Crystal	Symmetry	System	measured	Functional	Remark	Result
La3MgN3	P4/mmm	-	-	r²SCAN	-	minimum Mg–N interatomic distance 2.21 angstrom; minimum La–N interatomic distance 2.58 angstrom
MgO9Zr4 (3 1 1)	C2/m	-	-	r²SCAN	-	surface formation energy 1.08 J/m2
InP	-	-	-	r2SCAN+rVV10	-	√⟨u²⟩ per Cartesian component for In at 298 K 0.101 angstrom; √⟨u²⟩ per Cartesian component for P at 298 K 0.094 angstrom
CaIn3	I4/mmm	-	-	r²SCAN	-	density of electronic states at εF 0.49 per eV per atom
Ge2S4SbScSe	Cm	-	-	r²SCAN	-	volume 24.0 Å³ per atom
Ag2HgS4Si	I-42m	S-on-Hg antisite defect	-	r2SCAN with HSE06 band edges	further charges may be stable	zero-phonon line energy E_ZPL for capture of a hole by the defect with charge -2 1.16 eV; reorganisation energy λ for hole capture by a centre of charge -2 0.22 eV; avg. phonon energy (h⁺ capture at q = -2) 37 meV; S (Huang–Rhys, lower bound) for h⁺ capture at q = -2 5.9; classical barrier ΔEb for non-radiative hole capture in the -2 charge state 1.01 eV; emission peak energy for radiative hole capture in charge state -2 0.94 eV
P7Ru12Zr2	P-6	-	-	r²SCAN	-	worst-axis ρ0λ 221 ×10⁻¹⁶ Ω m²
AsPd6	P4/mmm	partner: MgO(001), face: (0 0 1)	-	r²SCAN	-	work of adhesion to the (001) face of MgO calculated with the r²SCAN meta-GGA 1.10 J/m2
BiIn15	P-6m2	-	-	r²SCAN	-	volume 26.9 Å³ per atom
BiBr6Tb	C2	-	-	HSE	4f levels left out	theoretical Eg^dir 4.44 eV
Hf3Nb3Si2	R32	1 + 1 superlattice	-	MACE-MPA-0 (machine-learned potential)	-	θD from the mean sound velocity 349.8 K
ordered LaCo2BSi0.5Ge0.5	Amm2	-	-	r²SCAN	-	average bond length from Si to its 4 closest atoms 2.221 angstrom
Ba2CaF6	Immm	O incorporated on the F sublattice, site 8l at 0 0.23 0.15, in the growth that favours it most	-	r2SCAN with HSE06 band edges	-	defect formation energy at mid-gap 1.31 eV
AlAsHNa	P63mc	-2% uniaxial strain along [11-20]	-	r²SCAN	-	low-frequency dielectric constant 9.9
Cu2Ge2Th	I4/mmm	-	-	r²SCAN	-	imaginary part of the interband dielectric function at 3 eV 17; imaginary part of the interband dielectric function at 5 eV 9.9
FeSbS	P21/c	As on S's site	-	r2SCAN with HSE06 band edges	-	E(1-/0) - E_VBM 0.60 eV; E_CBM - E(1-/0) 0.71 eV
ScZr3F15	R-3c	at 300 K	-	r²SCAN	-	lattice heat conductivity 3.2 W/(m K); lattice thermal conductivity κ_pure of isotopically pure material 3.2 W/(m K); lattice contribution to the thermal conductivity with 100 nm grains 2.9 W/(m K); lattice thermal diffusivity (D_lat) 1.2 mm²/s; CV per unit volume 2.79 MJ/(m³ K); Cv-weighted anharmonic phonon linewidth as % of frequency 3.1
GeMgNi2O5	Imma	-	-	r2SCAN+U	-	net magnetization 0.11 μB/atom
LuNiB4	Pbam	-	-	r²SCAN	-	lutetium 5d density of states at the Fermi energy per eV per lutetium atom 0.29; lutetium 4f density of states at the Fermi energy per eV per lutetium atom 0.008; nickel 3d density of states at the Fermi energy per eV per nickel atom 0.71; boron 2p density of states at the Fermi energy per eV per boron atom 0.16
cubic Lu2Ti2O7 (100) grown on monoclinic TaON (100)	-	-	-	r2SCAN+rVV10 with HSE06 band edges	-	valence band offset ΔEv (positive if lower in TaON) 0.113 eV; conduction band offset ΔEc (positive if lower in TaON) 1.31 eV
Al4PdPt3Sr2	P-4m2	-	-	r²SCAN	-	reflectivity at 450 nm 61 %; reflectivity at 550 nm 65 %; reflectivity at 633 nm 66 %; reflectivity at 650 nm 67 %
Ru3W	P63/mmc	-	-	r2SCAN+DMFT at 600 K with a fixed double counting, paramagnetic	-	DMFT bandgap Eg in the PM phase 0.0 eV; mass renormalisation factor within DMFT 1.10; DMFT-calculated electronic heat capacity coefficient per f.u. 10.2 mJ/(mol K²); largest single-axis instantaneous local moment from dynamical mean-field theory 1.52 μ_B; largest long-lived local moment along one axis in paramagnetic DMFT 0.09 μ_B
InO3Sc	P63/mmc	at 300 K	-	r²SCAN	-	cubic force at classical thermal amplitudes (% of harmonic) 16; percentage share of four-phonon interactions in the scattering of heat-conducting phonons 4; percentage contribution of tunneling to thermal conductivity 3
F2FeS6	P-1	spins alternating (010) planes	-	HSE	-	net magnetization 0.00 μB/atom
2H-CuO2Y	-	interstitial Cu	-	r2SCAN with HSE06 band edges	further charges may be stable	zero-phonon line energy E_ZPL for capture of a hole by the defect with charge 0 2.70 eV; reorganisation energy λ for hole capture by a centre of charge 0 0.71 eV; avg. phonon energy (h⁺ capture at q = 0) 46 meV; classical barrier ΔEb for non-radiative hole capture in the 0 charge state 1.41 eV; emission peak energy for radiative hole capture in charge state 0 1.99 eV; full width at half maximum of the emission band at 300 K for hole capture at charge 0 0.50 eV
CCoFe2Sn	Cmmm	-	-	r²SCAN	-	worst-axis ρ0λ 28.5 ×10⁻¹⁶ Ω m²
Co2La8Ru	C2/m	-	-	r²SCAN	-	CIE 1976 lightness 81; a* coordinate in CIELAB color space 0.00; colour coordinate b* 2; chroma in the CIE L*a*b* colour space 2
Ca2CuSr	Cmcm	-	-	r²SCAN	-	Sr-site Vzz -2.90 ×10²¹ V/m²; electric field gradient asymmetry η at the strontium nucleus 0.59; unsigned quadrupole coupling constant (QCC) of Sr 21.4 MHz; highest nuclear quadrupole resonance frequency of strontium 3.47 MHz; Ca-site Vzz 0.47 ×10²¹ V/m²; electric field gradient asymmetry η at the calcium nucleus 0.67
cubic CsCl (110) grown on spinel ZnCr2O4 (110)	-	-	-	r2SCAN+rVV10 with HSE06 band edges	-	valence band offset ΔEv (positive if lower in ZnCr2O4) -0.899 eV; conduction band offset ΔEc (positive if lower in ZnCr2O4) 1.43 eV
AgSn2Te4	R-3m	-	-	r2SCAN+rVV10	-	plasma frequency 3.25 eV; RMS Fermi velocity 6.35 ×10⁵ m/s; product of resistivity and mean free path 30.8 ×10⁻¹⁶ Ω m²; smallest principal plasma frequency 2.34 eV; ωp,max 3.63 eV; best-axis ρλ 24.8 ×10⁻¹⁶ Ω m²
C16H11CdIN2O	P-1	-	-	r2SCAN+rVV10	-	theoretical Eg^dir 1.78 eV; theoretical fundamental gap including spin–orbit effects 1.76 eV
AgGaSe2	P3m1	-	AgGaSe2 (chalcopyrite, I-42d): density = 5.7 g/cm³ (298 K)	HSE	-	D_calc 6.341 g cm⁻³; mean nearest-neighbor separation 2.579 angstrom; a-axis lattice constant 3.770 angstrom; c 7.140 angstrom; average distance from the Ga site to its 6 nearest neighbors 2.606 angstrom